NbP4O12 (C2/c) by r2SCAN → vibrational free energy (50 K) 100 meV/atom, vibrational free energy (100 K) 98 meV/atom, vibrational free energy (200 K) 91 meV/atom, vibrational free energy (298 K) 78 meV/atom, vibrational free energy (600 K) 7 meV/atom, vibrational free energy (1000 K) -136 meV/atom
Ti2V2O7 (P1) by r2SCAN+U → vibrational free energy (50 K) 72 meV/atom, vibrational free energy (100 K) 71 meV/atom, vibrational free energy (200 K) 63 meV/atom, vibrational free energy (298 K) 49 meV/atom, vibrational free energy (600 K) -30 meV/atom, vibrational free energy (1000 K) -190 meV/atom
MnPt7 (Fm-3m) by r2SCAN → vibrational free energy (50 K) 23 meV/atom, vibrational free energy (100 K) 17 meV/atom, vibrational free energy (200 K) -7 meV/atom, vibrational free energy (298 K) -43 meV/atom, vibrational free energy (600 K) -196 meV/atom, vibrational free energy (1000 K) -460 meV/atom
NaLiTe (Pnma) by r2SCAN+rVV10 → vibrational free energy (50 K) 31 meV/atom, vibrational free energy (100 K) 26 meV/atom, vibrational free energy (200 K) 6 meV/atom, vibrational free energy (298 K) -26 meV/atom, vibrational free energy (600 K) -165 meV/atom, vibrational free energy (1000 K) -408 meV/atom
MgSnAsP (I212121) by r2SCAN+rVV10 → vibrational free energy (50 K) 37 meV/atom, vibrational free energy (100 K) 34 meV/atom, vibrational free energy (200 K) 16 meV/atom, vibrational free energy (298 K) -11 meV/atom, vibrational free energy (600 K) -137 meV/atom, vibrational free energy (1000 K) -363 meV/atom
ZnPd2PtO6 (Cmmm) by r2SCAN → vibrational free energy (50 K) 71 meV/atom, vibrational free energy (100 K) 69 meV/atom, vibrational free energy (200 K) 61 meV/atom, vibrational free energy (298 K) 45 meV/atom, vibrational free energy (600 K) -37 meV/atom, vibrational free energy (1000 K) -201 meV/atom
La2(CN2)NCl (Cmmm) by r2SCAN → vibrational free energy (50 K) 74 meV/atom, vibrational free energy (100 K) 71 meV/atom, vibrational free energy (200 K) 58 meV/atom, vibrational free energy (298 K) 37 meV/atom, vibrational free energy (600 K) -64 meV/atom, vibrational free energy (1000 K) -252 meV/atom
ZnGaCrO4 (Imma) by r2SCAN+U → vibrational free energy (50 K) 72 meV/atom, vibrational free energy (100 K) 71 meV/atom, vibrational free energy (200 K) 64 meV/atom, vibrational free energy (298 K) 51 meV/atom, vibrational free energy (600 K) -25 meV/atom, vibrational free energy (1000 K) -180 meV/atom
ZnTaNbO6 (P21212) by r2SCAN → vibrational free energy (50 K) 69 meV/atom, vibrational free energy (100 K) 67 meV/atom, vibrational free energy (200 K) 59 meV/atom, vibrational free energy (298 K) 43 meV/atom, vibrational free energy (600 K) -42 meV/atom, vibrational free energy (1000 K) -209 meV/atom
La3FeGaS7 (P63) by r2SCAN → vibrational free energy (50 K) 34 meV/atom, vibrational free energy (100 K) 30 meV/atom, vibrational free energy (200 K) 12 meV/atom, vibrational free energy (298 K) -17 meV/atom, vibrational free energy (600 K) -147 meV/atom, vibrational free energy (1000 K) -379 meV/atom
YFeCo3B (P6/mmm) by r2SCAN → vibrational free energy (50 K) 44 meV/atom, vibrational free energy (100 K) 42 meV/atom, vibrational free energy (200 K) 29 meV/atom, vibrational free energy (298 K) 6 meV/atom, vibrational free energy (600 K) -106 meV/atom, vibrational free energy (1000 K) -311 meV/atom
Zn2Sc2O5 (R3m) by r2SCAN → vibrational free energy (50 K) 63 meV/atom, vibrational free energy (100 K) 61 meV/atom, vibrational free energy (200 K) 52 meV/atom, vibrational free energy (298 K) 35 meV/atom, vibrational free energy (600 K) -53 meV/atom, vibrational free energy (1000 K) -226 meV/atom
BaMg4Mn6O15 (Im-3m) by r2SCAN+U → vibrational free energy (50 K) 68 meV/atom, vibrational free energy (100 K) 67 meV/atom, vibrational free energy (200 K) 59 meV/atom, vibrational free energy (298 K) 45 meV/atom, vibrational free energy (600 K) -35 meV/atom, vibrational free energy (1000 K) -196 meV/atom
silver tetrachloroaurate (C2/c) by r2SCAN+rVV10 → vibrational free energy (50 K) 27 meV/atom, vibrational free energy (100 K) 20 meV/atom, vibrational free energy (200 K) -7 meV/atom, vibrational free energy (298 K) -44 meV/atom, vibrational free energy (600 K) -200 meV/atom, vibrational free energy (1000 K) -467 meV/atom
L12-ordered CuAu3 by r2SCAN → vibrational free energy (50 K) 16 meV/atom, vibrational free energy (100 K) 8 meV/atom, vibrational free energy (200 K) -23 meV/atom, vibrational free energy (298 K) -66 meV/atom, vibrational free energy (600 K) -242 meV/atom, vibrational free energy (1000 K) -537 meV/atom
Ba2ZnTeO6 (Fm-3m) by r2SCAN → vibrational free energy (50 K) 55 meV/atom, vibrational free energy (100 K) 53 meV/atom, vibrational free energy (200 K) 41 meV/atom, vibrational free energy (298 K) 21 meV/atom, vibrational free energy (600 K) -80 meV/atom, vibrational free energy (1000 K) -270 meV/atom
In2Ga3P3S3 (Pmm2) by r2SCAN → vibrational free energy (50 K) 41 meV/atom, vibrational free energy (100 K) 37 meV/atom, vibrational free energy (200 K) 21 meV/atom, vibrational free energy (298 K) -5 meV/atom, vibrational free energy (600 K) -126 meV/atom, vibrational free energy (1000 K) -344 meV/atom
brannerite-type magnesium metavanadate by r2SCAN → vibrational free energy (50 K) 77 meV/atom, vibrational free energy (100 K) 76 meV/atom, vibrational free energy (200 K) 69 meV/atom, vibrational free energy (298 K) 54 meV/atom, vibrational free energy (600 K) -24 meV/atom, vibrational free energy (1000 K) -181 meV/atom
Ru2TiSi (Fm-3m) by r2SCAN → vibrational free energy (50 K) 46 meV/atom, vibrational free energy (100 K) 45 meV/atom, vibrational free energy (200 K) 34 meV/atom, vibrational free energy (298 K) 15 meV/atom, vibrational free energy (600 K) -87 meV/atom, vibrational free energy (1000 K) -279 meV/atom
SrMgNi(PO4)2 (P-1) by r2SCAN+U → vibrational free energy (50 K) 87 meV/atom, vibrational free energy (100 K) 85 meV/atom, vibrational free energy (200 K) 78 meV/atom, vibrational free energy (298 K) 63 meV/atom, vibrational free energy (600 K) -12 meV/atom, vibrational free energy (1000 K) -164 meV/atom
V4Al23 (P63/mmc) by r2SCAN → vibrational free energy (50 K) 47 meV/atom, vibrational free energy (100 K) 45 meV/atom, vibrational free energy (200 K) 35 meV/atom, vibrational free energy (298 K) 15 meV/atom, vibrational free energy (600 K) -85 meV/atom, vibrational free energy (1000 K) -277 meV/atom
scheelite-type potassium tetraoxotechnetate(VII) (I41/a) by r2SCAN → vibrational free energy (50 K) 66 meV/atom, vibrational free energy (100 K) 62 meV/atom, vibrational free energy (200 K) 47 meV/atom, vibrational free energy (298 K) 23 meV/atom, vibrational free energy (600 K) -84 meV/atom, vibrational free energy (1000 K) -281 meV/atom
MgSiO3 (Pbcn) by r2SCAN → vibrational free energy (50 K) 92 meV/atom, vibrational free energy (100 K) 92 meV/atom, vibrational free energy (200 K) 86 meV/atom, vibrational free energy (298 K) 75 meV/atom, vibrational free energy (600 K) 10 meV/atom, vibrational free energy (1000 K) -127 meV/atom
LiCeO2 (P21/c) by r2SCAN+U → vibrational free energy (50 K) 57 meV/atom, vibrational free energy (100 K) 55 meV/atom, vibrational free energy (200 K) 45 meV/atom, vibrational free energy (298 K) 27 meV/atom, vibrational free energy (600 K) -67 meV/atom, vibrational free energy (1000 K) -248 meV/atom
PdIn6Ga2O8 (Fm-3m) by r2SCAN → vibrational free energy (50 K) 53 meV/atom, vibrational free energy (100 K) 50 meV/atom, vibrational free energy (200 K) 38 meV/atom, vibrational free energy (298 K) 17 meV/atom, vibrational free energy (600 K) -85 meV/atom, vibrational free energy (1000 K) -278 meV/atom
MnSn(PO4)2 (P21/m) by r2SCAN+U → vibrational free energy (50 K) 90 meV/atom, vibrational free energy (100 K) 88 meV/atom, vibrational free energy (200 K) 81 meV/atom, vibrational free energy (298 K) 67 meV/atom, vibrational free energy (600 K) -7 meV/atom, vibrational free energy (1000 K) -157 meV/atom
Hf2SeS3 (P-3m1) by r2SCAN+rVV10 → vibrational free energy (50 K) 36 meV/atom, vibrational free energy (100 K) 32 meV/atom, vibrational free energy (200 K) 14 meV/atom, vibrational free energy (298 K) -14 meV/atom, vibrational free energy (600 K) -142 meV/atom, vibrational free energy (1000 K) -370 meV/atom
SrBiCuS3 (P21/m) by r2SCAN → vibrational free energy (50 K) 27 meV/atom, vibrational free energy (100 K) 21 meV/atom, vibrational free energy (200 K) -1 meV/atom, vibrational free energy (298 K) -35 meV/atom, vibrational free energy (600 K) -182 meV/atom, vibrational free energy (1000 K) -437 meV/atom
Na4NiTeO6 (P-1) by r2SCAN+U → vibrational free energy (50 K) 62 meV/atom, vibrational free energy (100 K) 61 meV/atom, vibrational free energy (200 K) 52 meV/atom, vibrational free energy (298 K) 36 meV/atom, vibrational free energy (600 K) -51 meV/atom, vibrational free energy (1000 K) -223 meV/atom
WMoTe4 (P-6m2) by r2SCAN+rVV10 → vibrational free energy (50 K) 28 meV/atom, vibrational free energy (100 K) 23 meV/atom, vibrational free energy (200 K) 2 meV/atom, vibrational free energy (298 K) -30 meV/atom, vibrational free energy (600 K) -172 meV/atom, vibrational free energy (1000 K) -421 meV/atom
cubic antiperovskite potassium auride oxide by r2SCAN+rVV10 → vibrational free energy (50 K) 20 meV/atom, vibrational free energy (100 K) 12 meV/atom, vibrational free energy (200 K) -20 meV/atom, vibrational free energy (298 K) -63 meV/atom, vibrational free energy (600 K) -237 meV/atom, vibrational free energy (1000 K) -528 meV/atom
BiAlO3 (R-3) by r2SCAN+rVV10 → vibrational free energy (50 K) 73 meV/atom, vibrational free energy (100 K) 71 meV/atom, vibrational free energy (200 K) 62 meV/atom, vibrational free energy (298 K) 46 meV/atom, vibrational free energy (600 K) -37 meV/atom, vibrational free energy (1000 K) -202 meV/atom